First-principles data

At the PBEsol level, CsCu [Pm3̄m] shows a unit cell volume of 71.84 Å³ and a number of atoms in the cell of 2. According to r2SCAN+U, Ga₂Mo₄O₉ [P3̄c1] has a unit cell volume (Z = 2) of 336.6 Å³ and a volume per atom of 11.22 Å³. According to r2SCAN, Li₃Sc₅Ga₃H₅ [Imm2] has a volume of the conventional unit cell of 450.2 Å³ and a number of atoms in the cell of 32. According to MS0, Ba₂Ag₂ZrSe₄S [Cm] has a unit cell volume (20 atoms) of 528.8 Å³. According to PBE, Ni2STe [P-6m2] has a volume of the conventional unit cell of 64.43 Å³ and a number of formula units Z of 1. According to r2SCAN+rVV10, NaAu₂Sb₂ [C2/m] has a unit cell volume of 243.9 Å³ and a number of formula units Z of 2. According to r2SCAN+rVV10, LiGa2BrCl6 [Fdd2] has a unit cell volume of 2533 Å³ and a number of formula units Z of 8. At the rev-vdW-DF2 level, SbF4 [P1] shows a unit cell volume (Z = 2) of 150.9 Å³. At the PET-OMat-S (machine-learned potential) level, CoNi₃Ge₄ [Pm] shows a cell volume (8 atoms) of 108.2 Å³. According to r2SCAN+D3(BJ)+SOC, α-As₂Te₃ [C2/m] has a cell volume (20 atoms) of 582.6 Å³. At the r2SCAN+rVV10 level, La₄Bi₂N [P2₁/m] shows a cell volume of 441.0 Å³ and a number of formula units Z of 2. According to r2SCAN, NbRh₂Al [P4/mmm] has a unit cell volume (Z = 1) of 57.74 Å³.